{"compound": "Na2SrPuBr8", "space_group": "P2/m", "method": "r2SCAN+U", "unit cell volume [Å³]": 418.3, "number of formula units Z": 1}